Simulation summary

r²SCAN run on LuSc₂Co₄Pd₂In₃ (Immm) finished: conventional cell volume = 396.2 Å³, number of formula units Z = 2, volume per atom = 16.51 Å³
GGA-PBEsol run on Mn₄Co₄Si₃Ge (Pm) finished: volume of the conventional unit cell (12 atoms) = 140.0 Å³
MACE-MPA-0 (machine-learned potential) run on InBiTe₂ (C2/m) finished: conventional cell volume (16 atoms) = 616.4 Å³
r²SCAN run on TiCl (Fm3̄m) finished: unit-cell volume (Z = 4) = 145.4 Å³
HISS run on Zr₆GaSi (Pm3̄) finished: volume of the conventional unit cell (Z = 1) = 164.0 Å³, volume per atom = 20.50 Å³
PET-OMat-S (machine-learned potential) run on In₃AlAs₃Sb (Pmm2) finished: unit cell volume (8 atoms) = 237.4 Å³
r²SCAN run on Ca₄Ru₂P (C2) finished: volume of the conventional unit cell (Z = 4) = 725.8 Å³
HSEsol run on IrSe₂ (Pnma) finished: unit cell volume = 456.5 Å³, number of atoms in the cell = 24